Simulation summary

Compound	Symmetry	Functional	Remark	Result
BaCaSn2O6	P4/mmm	PBE	-	unit cell volume 140.0 Å³; number of atoms in the cell 10
SnPtSe4	P2/m	r2SCAN+D3(BJ)	-	unit cell volume 141.9 Å³; number of formula units Z 1
CaHfBi	P4/nmm	r2SCAN	-	unit cell volume (6 atoms) 164.0 Å³
Ir5Co	P2/m	PBEsol	-	unit cell volume (Z = 1) 80.87 Å³
NaMgHgBi	F-43m	r2SCAN	-	unit cell volume 397.3 Å³; number of atoms in the cell 16; volume per atom 24.83 Å³
Ag (elemental silver)	Fm-3m	PET-MAD-S 1.6 (machine-learned potential)	-	unit cell volume (4 atoms) 69.86 Å³
LaAg5	P6/mmm	r2SCAN	-	unit cell volume (6 atoms) 127.4 Å³
SrTaO2	C2/m	OFR2	-	unit cell volume (8 atoms) 105.0 Å³
MgZnSSe	R3m	PET-MAD-S 1.6 (machine-learned potential)	-	unit cell volume (hexagonal axes) 273.0 Å³; number of formula units Z 3
AlAsS2	P2/c	OFR2	-	unit cell volume (Z = 2) 153.5 Å³
AgBSi4N4	P-43m	PET-OMAD-S (machine-learned potential)	-	unit cell volume (Z = 1) 277.3 Å³
Mn2FeCo	P4/mmm	PBEsol	-	unit cell volume (4 atoms) 43.31 Å³
hexagonal tungsten silicide	-	PBE	-	unit cell volume 122.5 Å³; number of formula units Z 3; volume per atom 13.62 Å³
TaMoSi4C6	P3m1	MACE-MPA-0 (machine-learned potential)	-	unit cell volume 138.8 Å³; number of atoms in the cell 12
MnCr2VSe6	R-3	r2SCAN	-	unit cell volume (hexagonal axes, 30 atoms) 629.7 Å³
ZrPd3Au2	Cmmm	OFR2	-	unit cell volume (Z = 2) 194.8 Å³
RbGa3	I-4m2	r2SCAN	-	unit cell volume (24 atoms) 593.8 Å³; volume per atom 24.74 Å³
ZrTi2ZnIn2	I4/mmm	HSE06	-	unit cell volume (24 atoms) 450.0 Å³
InAlO3	Pm-3m	PBE+D3(BJ)	-	unit cell volume (5 atoms) 50.31 Å³; volume per atom 10.06 Å³
Mn3Ru3Pt2Ni2	P4mm	PET-OMat-S (machine-learned potential)	not the ground state	unit cell volume (Z = 1) 135.7 Å³
chalcopyrite cadmium tin diphosphide	I-42d	PBEsol	-	unit cell volume (Z = 4) 400.8 Å³; volume per atom 25.05 Å³
NbV7Ru4	Cm	PBEsol	-	unit cell volume (Z = 2) 321.4 Å³; volume per atom 13.39 Å³
PbVCSn	Pmm2	revPBE	-	unit cell volume (4 atoms) 96.30 Å³
Ba2SbNbO6	P4/mmm	MACE-MPA-0 (machine-learned potential)	-	unit cell volume 155.4 Å³; number of atoms in the cell 10
NaCoO2 (sodium cobalt oxide)	C2/m	PBE	-	unit cell volume 84.61 Å³; number of atoms in the cell 8
La2BiSbO8	I-4	SevenNet-0 (machine-learned potential)	-	unit cell volume 362.2 Å³; number of formula units Z 2; volume per atom 15.09 Å³
CaZr2Ir2	I4/mmm	PET-OMat-S (machine-learned potential)	-	unit cell volume (Z = 2) 226.9 Å³
ScNi2B2C (scandium nickel borocarbide)	I4/mmm	r2SCAN	-	unit cell volume 120.0 Å³; number of formula units Z 2
Cu2CdSnSe3S	Cm	r2SCAN+rVV10	-	unit cell volume 373.1 Å³; number of formula units Z 2; volume per atom 23.32 Å³
PtO2F2	P-1	rVV10	-	unit cell volume (Z = 2) 132.3 Å³
GdLuS3	Cmcm	r2SCAN+rVV10	-	unit cell volume 439.8 Å³; number of formula units Z 4
Tl6SI4	P4/mnc	rev-vdW-DF2	-	unit cell volume (Z = 2) 819.1 Å³